Simulation summary

Fr₈CmO₆ in P1̄, triclinic by r²SCAN+rVV10 => opposite-spin valence band edge below the VBM 0.70 eV, spin splitting between the conduction band edges 0.03 eV
Fe₂VO₃(PO₄) in Cm, monoclinic by r²SCAN+U => opposite-spin valence band edge below the VBM 1.16 eV, spin splitting between the conduction band edges 0.21 eV